compound  space group  theory  remark  total spin moment [μB per formula unit]
Gd2TiO5  Pnma  r2SCAN  the magnetic order is undecided  0.00
Cs4BeSeF4  P3m1  r2SCAN  -  0.00
intermetallic Co3Fe2Pt  Pmm2  PBE  another spin order may be lower  10.40
calcium copper oxide (CaCuO2)  Pmmn  MS0  doubtful: the run may have ended in a false, metastable or unconverged electronic or spin state  0.00
rubidium mercury iron chloride (RbHgFe2Cl8)  C2/m  r²SCAN+U+rVV10  -  9.0
LaAlH2  Cmcm  r2SCAN  -  0.00
Na2Cd2OTe2  I4/mmm  PBEsol  -  0.00
Hg3O2Cl2  P2_1/c  r2SCAN  -  0.00
Gd3Ni7BC  P6_3/mmc  PBE+U  another spin order may be lower  21.56
cementite-type Pd3P  -  r2SCAN  -  0.00
intermetallic WNi2  Immm  r2SCAN  -  0.00
Ga2Ge2S5  Pna2_1  r2SCAN  -  0.00
magnesium zinc palladium oxide (MgZn7Pd2O10)  Pmm2  r2SCAN  -  0.00
Ca2Ni2Ta3O10  Fmm2  r2SCAN  another spin order may be lower  2.19
FeCo9  Amm2  LDA  another spin order may be lower  16.45
potassium metavanadate (KVO3)  Pbcm  r2SCAN  -  0.00